Within hybrid DFT (HSE06), Se2 Y1 in No. 71 is found to have a theoretical lowest direct bandgap of 1.58 eV and a theoretical band gap with SOC of 1.00 eV.

Within DFT (r2SCAN), Al1 F5 Na2 in No. 123 is found to have a heat of formation of -3.40 eV/atom.

O8 Tc2 V1 in No. 12 was studied in hybrid DFT (HSE06), where its theoretical electronic band gap equals 0.78 eV.

Cr1 Pt6 Zn1 in No. 123 was studied in DFT (r2SCAN), where its Cr 3d PDOS per atom integrated over occupied states equals 4.9, its mean energy of the filled chromium 3d states measured from the Fermi level equals -2.19 eV, its Pt 5d PDOS per atom integrated over occupied states equals 9.0, its mean energy of the filled platinum 5d states measured from the Fermi level equals -3.55 eV, its Zn 3d PDOS per atom integrated over occupied states equals 10 and its mean energy of the filled zinc 3d states measured from the Fermi level equals -7.23 eV.

Within DFT (r2SCAN), As4 Be2 Ge1 Si1 in No. 82 is found to have an elastic modulus c$_{16}$ of 0.3 GPa.

Hf2 N1 Si1 in No. 194 was studied in DFT (r2SCAN), where its heat of formation equals -1.18 eV/atom.

Ni(H3PO4)2(H2PO4)2 in P-1 was studied in r2SCAN+U+rVV10, where its V$_{zz}$(Ni) equals -2.89 ×10²¹ V/m², its asymmetry parameter η of the Ni EFG tensor equals 0.38, its Ni quadrupolar coupling constant C$_Q$ (absolute value) equals 11.3 MHz and its highest pure quadrupole resonance frequency of nickel equals 5.80 MHz.

Ir5 Nb2 Rh1 in No. 55 was studied in DFT (r2SCAN), where its Nb 4d PDOS per atom integrated over occupied states equals 4.1, its mean energy of the filled niobium 4d states measured from the Fermi level equals -3.72 eV, its Rh 4d PDOS per atom integrated over occupied states equals 8.2, its mean energy of the filled rhodium 4d states measured from the Fermi level equals -3.24 eV, its Ir 5d PDOS per atom integrated over occupied states equals 7.8 and its mean energy of the filled iridium 5d states measured from the Fermi level equals -3.59 eV.